DFT results

HSE06 gives Sb4CuNiC2S4 [Cm] a unit-cell volume of 468.0 Å³ and a number of formula units Z of 2. PBEsol gives CuCd2InS4 [I-42m] a unit cell volume (16 atoms) of 362.2 Å³. r2SCAN gives Ti5C4H [C2/m] a unit cell volume of 405.2 Å³ and a number of atoms in the cell of 40. r2SCAN gives FrAg(NO3)2 [C2/m] a unit cell volume of 648.0 Å³ and a number of formula units Z of 4. r²SCAN+SOC gives Cu3Ir4Ge2 [P-3m1] a volume of the conventional unit cell (9 atoms) of 119.4 Å³. r2SCAN predicts that CuGaSi2As4 [I-4] has a unit cell volume (Z = 2) of 336.6 Å³. PBEsol gives barium oxide [P6_3/m] a unit cell volume of 371.1 Å³ and a number of atoms in the cell of 12. r²SCAN+U gives NiPd2O3 [Cm] a unit-cell volume of 550.1 Å³, a number of formula units Z of 8 and a volume per atom of 11.46 Å³. r2SCAN predicts that rubidium scandium double tungstate [P-3m1] has a cell volume V (Z = 1) of 222.6 Å³. r2SCAN gives YCrGa5 [P4/mmm] a unit cell volume (Z = 1) of 128.5 Å³. HSE06 predicts that CaBi2O4 [C2/m] has a unit cell volume (Z = 2) of 245.2 Å³. r²SCAN+rVV10 predicts that CuSn2Sb3 [P3m1] has a unit cell volume of 165.1 Å³ and a number of formula units Z of 1. r²SCAN+U gives CoMn3O8 [R-3m] a unit cell volume (hexagonal axes, Z = 3) of 387.4 Å³ and a volume per atom of 10.76 Å³. HSE06 predicts that Ag2In3Sn3 [C222] has a unit cell volume of 390.1 Å³, a number of formula units Z of 2 and a volume per atom of 24.38 Å³. PET-OMat-S (machine-learned potential) gives Cd2HgMgSSe3 [Pm] a unit-cell volume of 226.7 Å³, a number of atoms in the cell of 8 and a volume per atom of 28.33 Å³. PET-MAD-S 1.6 (machine-learned potential) predicts that Cs3RbBr4F4 [Amm2] has a cell volume (24 atoms) of 721.8 Å³. PBEsol gives Ti2Ni2Al [P4/mbm] a unit cell volume (10 atoms) of 136.0 Å³. r²SCAN+rVV10 gives Sb2TeS2O14 [C2/m] a conventional cell volume of 517.6 Å³ and a number of formula units Z of 2. r2SCAN predicts that lutetium niobate [P2/c] has a cell volume of 141.4 Å³ and a number of atoms in the cell of 12. r²SCAN+U+rVV10 predicts that Fe2(OH)2F4·3H2O [C2] has a unit cell volume (Z = 2) of 365.2 Å³. r²SCAN+D3(BJ) gives InGa2AlP4 [P-4m2] a volume of the unit cell (8 atoms) of 170.5 Å³. PBEsol predicts that LiAgH2O2 [Pma2] has a cell volume (Z = 2) of 110.9 Å³ and a volume per atom of 9.245 Å³. r²SCAN+rVV10 gives Mg5SiAs2 [I-4m2] a volume of the conventional unit cell (16 atoms) of 363.8 Å³. mBEEF predicts that Al2Sc3N5 [C2/m] has a unit-cell volume of 205.1 Å³ and a number of atoms in the cell of 20.